| compound | space group | system | theory | remark | result |
|---|---|---|---|---|---|
| Dy2Tl | Pmmn | - | DFT-r2SCAN | - | imaginary part of the interband dielectric function at 0.5 eV 41; imaginary part of the interband dielectric function at 0.75 eV 33; imaginary part of the interband dielectric function at 1 eV 29; imaginary part of the interband dielectric function at 1.25 eV 28; imaginary part of the interband dielectric function at 1.5 eV 27; imaginary part of the interband dielectric function at 2 eV 17 |
| C10H8AgN3O2 | P2/c, #13 | - | r²SCAN+SOC | The undoped crystal's own electrons and holes change the coefficient by 10 μV/K or more up to 10¹⁹ per cm³ at 900 K, and the second set's often at heavier doping and lower temperature too. Those values hang on the gap, and on giving electrons and holes the same relaxation time. r2SCAN usually makes a gap too narrow. HSE06 gives these bands a gap of 2.16 eV | undoped electrical conductivity over relaxation time along the best-conducting direction at 600 K 0.0010 ×10¹⁸ per Ω m s; undoped electrical conductivity over relaxation time along the best-conducting direction at 900 K 0.047 ×10¹⁸ per Ω m s; undoped conductivity-to-relaxation-time ratio in the second most conductive principal direction at 600 K 0.00033 ×10¹⁸ per Ω m s; undoped conductivity-to-relaxation-time ratio in the third most conductive principal direction at 600 K 8.6e-05 ×10¹⁸ per Ω m s; undoped conductivity-to-relaxation-time ratio in the third most conductive principal direction at 900 K 0.0039 ×10¹⁸ per Ω m s |
| Sc1 Sn5 | Cmmm, #65 | - | DFT-r2SCAN | - | average net Bader charge per Sc atom 1.42 e; average net Bader charge per Sn atom -0.28 e |
| Al1 Bi1 O3 | - | (001) surface slab, ≈10-Å-thick layer with the outermost Bi substituted by La, indices in the ordered crystal's lattice basis | HISS+SOC | - | calculated band gap Eg 4.36 eV |
| Al2 Co2 Ir1 Mn2 Rh1 | P-4m2, #115 | - | DFT-r2SCAN | - | small-sphere absorption in water over the 400–700 nm range 9.4 μm²/μm³; small-sphere absorption in water over the 700–1350 nm range 5.0 μm²/μm³ |
| Bi1 Np3 Rb4 Te8 | R-3m, #166 | - | r²SCAN+rVV10 | - | E_hull 3 meV atom⁻¹; cohesive energy Ec 3.79 eV per atom; D_calc 6.12 g cm⁻³; DFT+SOC formation energy -1.192 eV per atom |
| Mg3Ir2Ag | P4/mmm | - | DFT-r2SCAN | - | NN Mg–Ir separation 2.65 Å; NN Mg–Ag separation 2.85 Å |
| TaSe2 contact to ML Sb2Te3 | - | - | r²SCAN+rVV10 with HSE06 band edges | this method failed a lab check: a barrier's change between two contacts, against spectra | ΦBn 0.552 eV; ΦBp 0.182 eV |
| O11 Si4 V2 | P-1, #2 | T = 300 K | r²SCAN+U | - | median phonon mean free path for heat conduction 35 nm; median vg of heat-carrying phonons 3.6 km/s; median phonon lifetime (heat-carrying modes) 7.3 ps |
| Im-3m Li(110) on P21/m In6S7(001) | - | - | r²SCAN+rVV10 | - | shortest interfacial contact distance 2.21 Å; interface dipole potential step ΔV -1.58 eV |
| KCdSb | P4/nmm | - | r²SCAN+rVV10 | may be too low, without LO-TO splitting | phonon cutoff frequency 157 cm⁻¹ |
| Cu1 Fe1 Pd1 Rh1 | F-43m, #216 | - | DFT-r2SCAN | - | shear elastic modulus 70.0 GPa; Young modulus 188 GPa; Poisson ratio 0.34; D_calc 10.3 g cm⁻³; inverse volume compressibility 199 GPa; A^U 2.7 |
| Au3 Sr7 | P63mc, #186 | - | DFT-r2SCAN | - | Fermi-level density of states 0.70 per eV per atom |
| Br2 I4 Pb3 | R-3m, #166 | - | r²SCAN+rVV10 | - | electron effective mass in the ab plane 0.31 m0 |
| O4 Sb1 V1(110) surface | I41md, #109 | terminated by 2 O, with VSb beneath, from the bulk band edges | DFT-r2SCAN | - | CBM depth below vacuum 5.85 eV |
| Ge | - | In_Ge–Sb_Ge complex | DFT-HSE06 | - | M_tot (q = 0) 0 μB |
| Li8 Nb2 O9 | P-1, #2 | Mg_Li defect, Wyckoff 2i, x = 0.29, y = 0.63, z = 0.05, growth conditions giving the defect its lowest formation energy | r²SCAN with HSE06 band edges | further charges may be stable | formation energy (EF = Eg/2) -1.21 eV |
| a-Co14Fe62Ni7P17 | - | - | DFT-r2SCAN | a learned potential made the glass; some cells are partly ordered; this method failed its lab check | phononic thermal conductivity kph at room temperature 0.91 W/(m K) |
| BaAgSeF | P4/nmm | Br on Se's site, in the growth that favours it most | r²SCAN with HSE06 band edges | further charges may be stable | E_f(q = -1, EF = E_VBM) 4.06 eV |
| Co2 Ga1 Sm6 | Immm, #71 | - | DFT-r2SCAN | 4f moments left out | logarithmic volume derivative of the magnetic moment 4.09; inverse volume compressibility 49.5 GPa |
| O5 Pb2 Ti1 | Pbam, #55 | - | r²SCAN+rVV10 | - | D_calc 7.99 g cm⁻³; E_hull (compound itself excluded from the hull) 74 meV atom⁻¹; cohesive energy Ec 5.11 eV per atom |
| SiC | - | As migration by the vacancy mechanism, 3C, on Si's site, paired with a vacancy of Si, charge 0, unpaired electrons: 1 | RPA+ on HSE06's orbitals | In earlier runs, with structures that HSE06 relaxed itself, its barrier was 4.90 eV, so r2SCAN's may not suit this or the later methods; The program warned of lost_moment; this method missed its lab check | migration energy for three-dimensional diffusion 4.91 eV |
| Zr5GeBi3 | P63/mcm | - | DFT-r2SCAN | - | hyperbolic bandwidth 0.00 eV; average imaginary part of the interband relative permittivity (800–2500 nm) 45 |
| CrRhGeO6 | P42nm | - | r²SCAN+U | - | K0 247 GPa |
| As1 In3 Se3 | Cm, #8 | - | r²SCAN+SOC | The undoped crystal's own electrons and holes change the coefficient by 10 μV/K or more up to 10¹⁸ per cm³ at 600 K and up to 10¹⁹ at 900 K, and the second set's often at heavier doping and lower temperature too. Those values, of which some even have their sign reversed, hang on the gap, and on giving electrons and holes the same relaxation time. r2SCAN usually makes a gap too narrow. HSE06 gives these bands a gap of 0.91 eV | undoped electrical conductivity over relaxation time along the best-conducting direction at room temperature 0.00043 ×10¹⁸ per Ω m s; undoped electrical conductivity over relaxation time along the best-conducting direction at 600 K 0.099 ×10¹⁸ per Ω m s; undoped electrical conductivity over relaxation time along the best-conducting direction at 900 K 0.69 ×10¹⁸ per Ω m s; undoped conductivity-to-relaxation-time ratio in the second most conductive principal direction at room temperature 0.00027 ×10¹⁸ per Ω m s; undoped conductivity-to-relaxation-time ratio in the second most conductive principal direction at 600 K 0.065 ×10¹⁸ per Ω m s; undoped conductivity-to-relaxation-time ratio in the second most conductive principal direction at 900 K 0.46 ×10¹⁸ per Ω m s |
| Fm-3m TiC(100)/P21/c Pt5Se4(001) interface | - | - | r²SCAN+rVV10 | - | interfacial work of separation 1.09 J m⁻²; shortest interfacial contact distance 2.10 Å; contact potential difference Φ(TiC) − Φ(Pt5Se4) -0.770 eV |
| Cu1 Y1 | Pm-3m, #221 | - | DFT-r2SCAN | - | average net Bader charge per Y atom 1.51 e; average net Bader charge per Cu atom -1.51 e |
| Co2 W1 | Cmcm, #63 | - | MACE-MPA-0 (machine-learned potential) | without LO-TO splitting | ω_max(Γ) 222 cm⁻¹ |
| Ca2Pd6As3 | P-62m | - | DFT-r2SCAN | - | magnitude of e²qQ/h at the As site 13.8 MHz; highest As NQR frequency 7.62 MHz |
| Ag1 Ga1 La2 S5 | Cmc21, #36 | negative charge carriers (e⁻) | r²SCAN+SOC | - | highest power factor normalised by the relaxation time at room temperature 9.4 ×10¹⁰ W/(m K² s); highest power factor normalised by the relaxation time at 600 K 17 ×10¹⁰ W/(m K² s); highest power factor normalised by the relaxation time at 900 K 24 ×10¹⁰ W/(m K² s) |
| Ni4 O5 Zn1 | C2/m, #12 | T = 300 K | r²SCAN+U | - | κph 19 W/(m K); κL (isotopically pure) 20 W/(m K); lattice thermal conductivity at a grain size of 100 nm 9.8 W/(m K); lattice thermal diffusivity αL 5.3 mm²/s; isochoric volumetric heat capacity 3.66 MJ/(m³ K); heat-capacity-weighted anharmonic linewidth-to-frequency ratio in percent 2.1 |
| Bi1 O6 Sm1 Sr2 | P21/c, #14 | - | DFT-r2SCAN | - | conduction-band effective mass 0.58 m0 |